Calculated properties

At the HSE06 level, LuSBr in Pmmn shows a theoretical direct gap E$_g$^dir of 3.80 eV and a theoretical E$_g$ (with SOC) of 3.72 eV.
According to HSE06, barium niobium oxide (Ba$_6$Nb$_2$O$_{11}$) in P1, #1 has a theoretical direct gap E$_g$^dir of 4.94 eV and a theoretical E$_g$ (with SOC) of 4.91 eV.
At the r2SCAN+rVV10 level, Cs3ThBr7 in Cm shows a theoretical direct gap E$_g$^dir of 3.68 eV and a theoretical E$_g$ (with SOC) of 3.53 eV.
At the HSE06 level, Rb$_5$AuO$_2$Te in P4/mmm, #123 shows a theoretical direct gap E$_g$^dir of 2.42 eV, a theoretical E$_g$ (with SOC) of 2.21 eV and a theoretical lowest direct bandgap including spin-orbit interaction of 2.37 eV.